| crystal | space group | system | theory | remark | result |
|---|---|---|---|---|---|
| rhombohedral Zr2Nb2C3 | No. 160 | neutral missing Nb atom (3-fold site), supercell size: 28 atoms | vdW-DF3-opt1 | - | density of states within about 0.4 eV of the Fermi level 0.451 states/eV per atom |
| YZr2Pt2Rh | I4mm | - | DFT-PBEsol | - | density of states within about 0.4 eV of the Fermi level 0.809 states/eV per atom; highest zone-centre vibration of the computed cell 201.3 cm⁻¹ |
| fluorite-type copper dialuminide | - | - | BEEF-vdW | - | density of states within about 0.4 eV of the Fermi level 0.290 states/eV per atom |
| hexagonal YPtAs | No. 194 | - | DFT-r2SCAN | - | density of states within about 0.4 eV of the Fermi level 0.242 states/eV per atom |
| Ba2TmNbO6 | Fm-3m | - | HISS | doubtful: the cells may be in different spin or electronic states, so their differences needn't come from the stated change | density of states within about 0.4 eV of the Fermi level 0.420 states/eV per atom |
| orthorhombic ordered ZrIn0.5Al0.5 | No. 65 | - | OFR2 | - | density of states within about 0.4 eV of the Fermi level 0.678 states/eV per atom |
| monoclinic HfZr2TaSe8 | No. 10 | - | r²SCAN+rVV10 | - | density of states within about 0.4 eV of the Fermi level 0.290 states/eV per atom |
| tetragonal YCoIn5 | No. 123 | - | v2-sregTM | - | density of states within about 0.4 eV of the Fermi level 0.412 states/eV per atom |
| rhombohedral VTa2NbC4 | No. 160 | neutral missing vanadium atom, supercell size: 32 atoms | DFT-PBEsol | - | density of states within about 0.4 eV of the Fermi level 0.354 states/eV per atom |
| Sn2SbTe4 | Fdd2 | - | DFT-r2SCAN | - | density of states within about 0.4 eV of the Fermi level 0.365 states/eV per atom |
| trigonal InGeGaTe3 | No. 156 | Zn-for-Ga substitution, substituted fraction x = 1/4 | r²SCAN-L | - | density of states within about 0.4 eV of the Fermi level 0.360 states/eV per atom |
| orthorhombic ZnVAlO4 | No. 74 | FM | BEEF-vdW | - | density of states within about 0.4 eV of the Fermi level 0.343 states/eV per atom; spin polarisation near the Fermi level 99.94 %; largest spin moment on one atom 1.835 μB |